Computed values

According to derived from diffusion Monte Carlo on cohesion (with LDA's fixed nodes) and from the RPA on formation and cohesion (on r²SCAN's orbitals), CaSbO2I (space group P21/m, #11) has a shortfall of the RPA's cohesive energy of 0.24 eV per atom.

According to derived from diffusion Monte Carlo on cohesion (with LDA's fixed nodes) and from the RPA on formation and cohesion (on r²SCAN's orbitals), LiSi2N3 (space group Cmc21, #36) has a shortfall of the RPA's cohesive energy of 0.23 eV per atom.